Computed values

| compound | symmetry | case | theory | result | observed |
|---|---|---|---|---|---|
| copper tungstate (CuWO4) | P-1 | - | r²SCAN | absolute local spin moment on Cu including SOC 0.67 μB | - |
| NpCuSbO | P4/nmm | - | PBEsol | net spin moment 0.82 Bohr magnetons per atom | - |
| Li16Mn7NbTe8O48 | P1 | - | r2SCAN+U | atomic volume 9.6 Å3/atom | - |
| RaPdCl6 | R-3m | - | r2SCAN+rVV10 | DOS effective mass m_d* of the conduction band 3.1 m₀; N_c at 300 K 1.4e+20 cm^-3; gap to the next-higher conduction band 0.00 eV; effective mass of holes 1.6 m₀; effective hole mass for density of states calculations 1.8 m₀; N_v at 300 K 5.8e+19 cm^-3 | - |
| CaCr(PO4)2 | C2/m | - | r2SCAN+U | net spin moment 0.17 Bohr magnetons per atom | - |
| lead diselenide (PbSe2) | I4/mcm | - | optB88-vdW | softest optical mode frequency at q = 0 (negative if unstable) -30.40 cm-1 | - |
| Ru2Ir9Co | P4/mmm | P = 1.5 GPa | SCAN+rVV10 | net spin moment 0.17 Bohr magnetons per atom | - |
| Y3CuGeS7 | P63 | - | r²SCAN | thermal expansion contribution to the band gap temperature coefficient at 300 K -0.06 meV/K; ΔE_g from zero-point lattice expansion -3 meV; implicit (lattice dilation) shift of E_g at 300 K from its static-lattice value -17 meV | - |
| TlSbP2S6 | P21 | electron transport | HSE06 + spin-orbit coupling | 300 K Seebeck coefficient when doped to 1e+18 carriers per cubic centimeter -534 μV K⁻¹; 300 K Seebeck coefficient when doped to 1e+19 carriers per cubic centimeter -341 μV K⁻¹; 300 K Seebeck coefficient when doped to 1e+20 carriers per cubic centimeter -178 μV K⁻¹; 300 K Seebeck coefficient when doped to 1e+21 carriers per cubic centimeter -66 μV K⁻¹ | - |
| CdZn3Se2Te2 | R3m | +2.25% axial strain in the [11-20] direction | HSE06 | softest optical mode frequency at q = 0 (negative if unstable) 30.36 cm-1 | - |
| Ag8ZnGa6 | R-3 | - | r²SCAN | optical absorption per unit volume of a small spherical particle in water between 400 and 700 nm 12 μm²/μm³; optical absorption per unit volume of a small spherical particle in water between 700 and 1350 nm 2.9 μm²/μm³ | - |
| FeNi4Cu | Pmmm | - | r²SCAN | magnetization 0.97 T; spin polarization at E_F -74 % | - |
| Ag3Au12In | P-6m2 | - | r²SCAN | avg. Bader vol. (Ag) 15.3 Å³; avg. Bader vol. (Au) 18.5 Å³; avg. Bader vol. (In) 15.0 Å³ | - |
| germanium diselenide (GeSe2) | I-42d | (001)-plane biaxial strain: +2.4% | HSE06 | calculated smallest direct gap 2.820 eV; hole eff. mass (directional harmonic avg.) 0.543 m₀; E_strain 1.638 meV per atom; mean biaxial stress (tension positive) 0.387 GPa | unstrained GeSe2 (P21/c): band gap = 2.5 eV (crystalline) |
| beta-gallium oxide | - | Ca substitutional on Ga complexed with a Hf substitutional on Ga | PBE0 | pair binding energy ((Ca_Ga–Hf_Ga)[1+] formed from Ca_Ga[0] + Hf_Ga[1+], positive if bound) 0.27 eV; pair binding energy ((Ca_Ga–Hf_Ga)[0] formed from Ca_Ga[1-] + Hf_Ga[1+], positive if bound) 0.55 eV | - |
| Pd3AgZn | C2/m | - | r²SCAN | formation energy per atom -0.30 eV atom⁻¹ | - |